Calculated properties

[r2SCAN] SnAlZn2Sr (I4mm): ε″ (interband, 3 eV) = 22, ε″ (interband, 5 eV) = 4.5
[r2SCAN] Ti8C4O3N (R-3m): ε″ (interband, 0.5 eV) = 60, ε″ (interband, 0.75 eV) = 18, ε″ (interband, 1 eV) = 6.9, ε″ (interband, 1.25 eV) = 8.7, ε″ (interband, 1.5 eV) = 9.9, ε″ (interband, 2 eV) = 8.3
[r2SCAN+rVV10] Bi4Pd4Sr3 (Immm): ε″ (interband, 3 eV) = 9.8, ε″ (interband, 5 eV) = 6.0
[r2SCAN] Mg2NiSi (P63/mmc): ε″ (interband, 0.5 eV) = 23, ε″ (interband, 0.75 eV) = 9.9, ε″ (interband, 1 eV) = 8.1, ε″ (interband, 1.25 eV) = 7.1, ε″ (interband, 1.5 eV) = 17, ε″ (interband, 2 eV) = 17